DFT results

[r2SCAN] tetragonal Gd2Mo3O12, native molybdenum interstitial: volume change on inserting one Mo atom = -5.5 Å^3, Δμ_tot of the cell upon incorporation of a single Mo atom = 4 μ_B